DFT results

| compound | space group | theory | total magnetic moment [μB/formula unit] |
|---|---|---|---|
| thiospinel ZnCo2S4 | - | HSEsol | 0.00 |
| Ca3PdO4 | #12 | r2SCAN+rVV10 | 0.00 |
| GaTi3Ge3TaO16 | #65 | r2SCAN | 0.00 |
| K3Y2PaS6 | C2/m | r2SCAN+rVV10 | 0.00 |